DFT results

Cr2Co4P3 (space group P-6, No. 174), double counting: fixed, bands: r2scan, kelvin: 600; r2SCAN+DMFT at 600 K with a fixed double counting, paramagnetic; band gap of the paramagnetic state from DMFT: 0.0 eV; instantaneous local moment (DFT+DMFT): 2.5 μB